Q: What does PBEsol give for Zn2GeSiAs4 (I-4)?
A: The unit cell volume is 349.1 Å³ and the number of atoms in the cell is 16.

Q: What does PBEsol give for Ba2SrNa (P4mm)?
A: The volume of the conventional unit cell (4 atoms) is 210.1 Å³.

Q: What does PBEsol give for Ti2TaAl3 (Pmmm)?
A: The cell volume is 95.71 Å³ and the number of atoms in the cell is 6.

Task: estimate the SevenNet-0 (machine-learned potential) result for Cu2GaBiO6 (R3).
Answer: volume of the conventional unit cell (hexagonal axes, 30 atoms) 337.0 Å³

Q: What does SCAN give for rock-salt ScN (Fm-3m)?
A: The volume of the unit cell (Z = 4) is 90.75 Å³.

Q: What does PET-OMat-S (machine-learned potential) give for In4AlN4As (Imm2)?
A: The unit cell volume (20 atoms) is 338.1 Å³ and the volume per atom is 16.90 Å³.

Task: estimate the r²SCAN result for A-site-ordered perovskite BaLaCo2O6 (P4/mmm).
Answer: unit cell volume 115.7 Å³ and number of atoms in the cell 10

Q: What does r²SCAN give for Ti4PbC2Se (P-6m2)?
A: The volume of the conventional unit cell (8 atoms) is 116.4 Å³.

Task: estimate the PBEsol result for La2Pd2Au3 (C2/m).
Answer: volume of the conventional unit cell 292.5 Å³ and number of formula units Z 2

Q: What does r²SCAN give for SnCd5S3TeSe2 (Cm)?
A: The volume of the conventional unit cell (24 atoms) is 556.4 Å³.

Q: What does GFN1-xTB (tight binding) give for Sn5Si9 (R3m)?
A: The unit cell volume (hexagonal axes, 42 atoms) is 1059 Å³ and the volume per atom is 25.22 Å³.

Task: estimate the r²SCAN+SOC result for Hf3Ti3Ge2Si (P-62m).
Answer: unit cell volume 157.1 Å³, number of atoms in the cell 9 and volume per atom 17.46 Å³